PBEsol gives Nb3V3GeSi2 (P-62m) (remark: another spin order may be lower) a net moment per formula unit of 2.61 μB.
r2SCAN+rVV10 gives BiSeCl (Pnma) a total spin moment of 0.00 μB/formula unit.
r2SCAN gives Ba2PuO5(OH) (P1) a net moment of 1.0 μB per formula unit.
PBEsol gives Rb2RuClBr5 (I4mm) (remark: another spin order may be lower) a total spin moment of 2.00 μB per formula unit.
PBEsol+SOC predicts that Fr2MnCdBrCl5 (Cm) (remark: another spin order may be lower) has a magnetic moment of 5.00 μB per formula unit.
r2SCAN predicts that SrAg2Tl (Cmcm) has a net magnetic moment of 0.00 μB per formula unit.
r2SCAN predicts that Zr2Co2Ag (Immm) (remark: another spin order may be lower) has a total spin moment of 0.76 μB per formula unit.
r2SCAN+U predicts that GeVO2 (C2/m) has a magnetic moment per formula unit of 0.00 μB.
r2SCAN gives BaSr5O6 (C2/m) a total spin moment of 0.00 μB per formula unit.
r2SCAN gives VCrAl (P-3m1) a net magnetic moment per formula unit of 0.9 μB.
r2SCAN predicts that CoFe (R-3m) has a net moment of 4.48 μB/formula unit.
PBEsol predicts that Fe3Co2Al (P4/mmm) has a magnetic moment per formula unit of 9.87 μB.